With r2SCAN meta-GGA, we obtain for Y10Si3Sb3 in P-62m a bulk modulus B of 73 GPa.
Calculations on GdTa3O9 in C2/m with r2SCAN meta-GGA yield a bulk modulus B of 198 GPa.
Calculations on L12 Pt3In with r2SCAN meta-GGA yield a bulk modulus B of 220 GPa.
With MACE-MPA-0+D3(BJ) (machine-learned potential), we obtain for SeO2 in P1 a bulk modulus B of 21 GPa.
Calculations on GeSi2O6 in P3_212 with r2SCAN meta-GGA yield a bulk modulus B of 42 GPa.
Calculations on hexagonal GdCl3 with r2SCAN meta-GGA yield a bulk modulus B of 38 GPa.
With r2SCAN meta-GGA, we obtain for Al2V2O7 in P-1 a bulk modulus B of 216 GPa.
With PET-OMAD-S (machine-learned potential), we obtain for SrSn4Se5 in Immm a bulk modulus B of 46 GPa.
Calculations on KBaBi in P-62m with r2SCAN meta-GGA yield a bulk modulus B of 22 GPa.
Calculations on NiPt4Au in P4/mmm with r2SCAN meta-GGA yield a bulk modulus B of 235 GPa.
With r²SCAN+rVV10, we obtain for Sr2Sb in I4/mmm a bulk modulus B of 31 GPa.
Calculations on Pb2CaAsBr2Cl in P4/mmm with DFT (PBEsol) yield a bulk modulus B of 39 GPa.
Calculations on Zr5VFe4 in P4/mmm with r2SCAN meta-GGA yield a bulk modulus B of 111 GPa.
With r2SCAN meta-GGA, we obtain for ThCo2Ge2 in I4/mmm a bulk modulus B of 143 GPa.
With PET-MAD-S 1.6+D3(BJ) (machine-learned potential), we obtain for LaH2I in P-3m1 a bulk modulus B of 30 GPa.
Calculations on V2MoO8 in P2_1/m with r²SCAN+rVV10 yield a bulk modulus B of 69 GPa.
With MACE-MPA-0 (machine-learned potential), we obtain for PdPt3Te3Se5 in R3 a bulk modulus B of 79 GPa.
Calculations on Pb3Ge5 in R3m with PET-MAD-S 1.6 (machine-learned potential) yield a bulk modulus B of 37 GPa.
With r2SCAN meta-GGA, we obtain for ZrPt5P in P4/mmm a bulk modulus B of 229 GPa.
Calculations on Cs2RbH3 in P-3m1 with DFT (PBEsol) yield a bulk modulus B of 15 GPa.
Calculations on SrSnS2 in P2_1/m with PET-OMat-S (machine-learned potential) yield a bulk modulus B of 41 GPa.
With DFT (PBEsol), we obtain for Be4SeTe3 in P-4m2 a bulk modulus B of 64 GPa.
Experiment gives NH4Cl (solid, Pm-3m) a bulk modulus of 19.1 GPa (single crystal, 298 K, from single-crystal elastic constants, cubic). Calculations on NH4Cl in P-43m with PBE+D3 yield a bulk modulus B of 27 GPa.
Calculations on Ca3Ni7Ga2 in R-3m with r2SCAN meta-GGA yield a bulk modulus B of 104 GPa.
Experiment gives FeSiO3 (C2/c) a bulk modulus of 113 GPa (clinoferrosilite, C2/c, single crystal, isothermal, third-order Birch-Murnaghan fit, high-pressure phase extrapolated to zero pressure, high-pressure single-crystal XRD). With r²SCAN+U, we obtain for FeSiO3 in C2/c a bulk modulus B of 83 GPa.
With DFT (PBEsol), we obtain for TiCuAl4 in Cmmm a bulk modulus B of 86 GPa.
With r²SCAN+U, we obtain for Ba4MnSn3O12 in Im-3m a bulk modulus B of 160 GPa.
Calculations on K2AsF5 in I4mm with PET-MAD-S 1.6 (machine-learned potential) yield a bulk modulus B of 23 GPa.
Calculations on Co2NiPd6 in Fmmm with r2SCAN meta-GGA yield a bulk modulus B of 174 GPa.
With MACE-MPA-0 (machine-learned potential), we obtain for RbBaSrO6I in R3 a bulk modulus B of 45 GPa.
Calculations on wurtzite-stannite Ag2HgSnSe4 with r²SCAN+rVV10 yield a bulk modulus B of 45 GPa.
Calculations on Sr2Cu4GeP3 in P-4m2 with r2SCAN meta-GGA yield a bulk modulus B of 91 GPa.